DFT results

ordered Cd0.25Hg0.75Te (space group I-42m, no. 121) by Stillinger-Weber (force field) → cell volume V 540.3 Å³, number of atoms in the cell 16
iron palladium (space group Pm-3m, no. 221) by revTPSS (remark: not the ground state) → cell volume V (2 atoms) 27.23 Å³